Computed values

triclinic CuC$_{3}$N$_{2}$H$_{4}$Cl$_{3}$ in P-1, #2 by r2SCAN+rVV10 → electric field gradient V$_{zz}$ at Cu -12.9 ×10²¹ V/m², EFG asymmetry parameter η at the Cu site 0.06, modulus of the copper nuclear quadrupole coupling e²Qq/h 68.6 MHz, max. NQR freq. (Cu) 34.3 MHz
Fr5AgO2Se in P4/mmm by r2SCAN+rVV10 → electric field gradient V$_{zz}$ at Se -0.79 ×10²¹ V/m², EFG asymmetry parameter η at the Se site 0.00
tetragonal BiSc$_{4}$Te$_{3}$ in I4/mmm, #139 by r2SCAN+rVV10 → electric field gradient V$_{zz}$ at Bi 0.23 ×10²¹ V/m², EFG asymmetry parameter η at the Bi site 0.00, modulus of the bismuth nuclear quadrupole coupling e²Qq/h 2.34 MHz, max. NQR freq. (Bi) 0.391 MHz
hexagonal TaCoRh in P6$_{3}$/mmc, #194 by r²SCAN → electric field gradient V$_{zz}$ at Ta 12.1 ×10²¹ V/m², EFG asymmetry parameter η at the Ta site 0.00, modulus of the tantalum nuclear quadrupole coupling e²Qq/h 926 MHz, max. NQR freq. (Ta) 198 MHz, electric field gradient V$_{zz}$ at Co 6.61 ×10²¹ V/m², EFG asymmetry parameter η at the Co site 0.00
trigonal LiTlPaCl$_{6}$ in P-31c, #163 by r2SCAN+rVV10 → electric field gradient V$_{zz}$ at Cl -2.87 ×10²¹ V/m², EFG asymmetry parameter η at the Cl site 0.97, modulus of the chlorine nuclear quadrupole coupling e²Qq/h 5.66 MHz, max. NQR freq. (Cl) 3.25 MHz
SrFeF5 in Immm by r2SCAN+U → electric field gradient V$_{zz}$ at Sr 7.90 ×10²¹ V/m², EFG asymmetry parameter η at the Sr site 0.11, modulus of the strontium nuclear quadrupole coupling e²Qq/h 58.3 MHz, max. NQR freq. (Sr) 9.70 MHz, electric field gradient V$_{zz}$ at Fe -6.08 ×10²¹ V/m², EFG asymmetry parameter η at the Fe site 0.69
triclinic K$_{2}$Li$_{2}$SiO$_{4}$ in P-1, #2 by r²SCAN → electric field gradient V$_{zz}$ at Si -2.05 ×10²¹ V/m², EFG asymmetry parameter η at the Si site 0.77
rhombohedral HgNiO$_{2}$ in R-3m, #166 by r2SCAN+U → electric field gradient V$_{zz}$ at Ni 0.83 ×10²¹ V/m², EFG asymmetry parameter η at the Ni site 0.03, modulus of the nickel nuclear quadrupole coupling e²Qq/h 3.26 MHz, max. NQR freq. (Ni) 1.63 MHz, electric field gradient V$_{zz}$ at O 12.2 ×10²¹ V/m², EFG asymmetry parameter η at the O site 0.02
Cs3Li2ScBr8 in P-3m1 by r2SCAN+rVV10 → electric field gradient V$_{zz}$ at Li -0.179 ×10²¹ V/m², EFG asymmetry parameter η at the Li site 0.00, modulus of the lithium nuclear quadrupole coupling e²Qq/h 0.173 MHz, max. NQR freq. (Li) 0.086 MHz, electric field gradient V$_{zz}$ at Sc -0.50 ×10²¹ V/m², EFG asymmetry parameter η at the Sc site 0.00
ScHf₂AuN in P4/mmm by r²SCAN → electric field gradient V$_{zz}$ at Sc -6.19 ×10²¹ V/m², EFG asymmetry parameter η at the Sc site 0.00, modulus of the scandium nuclear quadrupole coupling e²Qq/h 32.9 MHz, max. NQR freq. (Sc) 7.05 MHz
orthorhombic Ti$_{3}$Nb$_{2}$Mo$_{3}$ in Immm, #71 by r²SCAN → electric field gradient V$_{zz}$ at Nb 1.61 ×10²¹ V/m², EFG asymmetry parameter η at the Nb site 0.41, modulus of the niobium nuclear quadrupole coupling e²Qq/h 12.4 MHz, max. NQR freq. (Nb) 2.04 MHz
monoclinic BaPb$_{2}$GeCl$_{8}$ in P2/m, #10 by r2SCAN+rVV10 → electric field gradient V$_{zz}$ at Ge 4.30 ×10²¹ V/m², EFG asymmetry parameter η at the Ge site 0.29, modulus of the germanium nuclear quadrupole coupling e²Qq/h 20.4 MHz, max. NQR freq. (Ge) 3.37 MHz
rhombohedral Ca$_{3}$Mg$_{2}$Ni$_{13}$ in R-3m, #166 by r²SCAN → electric field gradient V$_{zz}$ at Mg 0.62 ×10²¹ V/m², EFG asymmetry parameter η at the Mg site 0.00, modulus of the magnesium nuclear quadrupole coupling e²Qq/h 3.01 MHz, max. NQR freq. (Mg) 0.902 MHz
tetragonal HfPt$_{7}$Ge$_{2}$ in I4/mmm, #139 by r²SCAN → electric field gradient V$_{zz}$ at Hf -3.65 ×10²¹ V/m², EFG asymmetry parameter η at the Hf site 0.00, modulus of the hafnium nuclear quadrupole coupling e²Qq/h 298 MHz, max. NQR freq. (Hf) 63.8 MHz, EFG asymmetry parameter η at the Ge site 0.00
SrIrO4 in Cmc21 by r²SCAN → electric field gradient V$_{zz}$ at Sr 7.77 ×10²¹ V/m², EFG asymmetry parameter η at the Sr site 0.58, modulus of the strontium nuclear quadrupole coupling e²Qq/h 57.3 MHz, max. NQR freq. (Sr) 9.29 MHz
cubic Mg$_{3}$Fe$_{2}$Si$_{3}$O$_{12}$ in Ia-3d, #230 by r2SCAN+U → electric field gradient V$_{zz}$ at Mg -0.93 ×10²¹ V/m², EFG asymmetry parameter η at the Mg site 0.17, modulus of the magnesium nuclear quadrupole coupling e²Qq/h 4.47 MHz, max. NQR freq. (Mg) 1.33 MHz, electric field gradient V$_{zz}$ at Fe 0.76 ×10²¹ V/m², EFG asymmetry parameter η at the Fe site 0.02